First-principles data

Formula & Symmetry & Theory & Remark & Result \\
\hline
FePt₂Be & P4/mmm, no. 123 & PBEsol+DMFT at 600 K with a fixed double counting & - & share of the density of states projected onto magnetic ions at the poorer gap edge in dynamical mean-field theory (0 if there is no gap or a wide band sets it) 0.00 % \\
ZrO₂–largely disordered NiSc interface, interfacial oxygen 4.5 nm⁻² & - & r2SCAN with HSE06 band edges & a learned potential made the glass; doubtful & p-type SBH 4.334 eV \\